Simulation summary

Sr3SiO [Pnma, #62], strontium-site dysprosium, Wyckoff 4c, x = 0.01, y = 0.25, z = 0.06, in the chemical potential limit that most favors the defect; r2SCAN+rVV10 with HSE06 band edges; formation energy with Fermi level in mid gap: 0.43 eV
MgAg2SiOSe3 [Cm, #8]; HSE06 hybrid DFT; volume: 21.9 Å³/atom
MnNi4Zn3 [P4/mmm, #123]; r2SCAN meta-GGA; density: 8.61 g/cm³; energy above competing phases: 15 meV/atom; cohesive energy: 3.53 eV/atom; states at Fermi level: 0.32 per eV per atom
Sc6As5S [C2/m, #12]; r2SCAN meta-GGA; permittivity at 633 nm (ε1): 10; permittivity at 633 nm (ε2): 11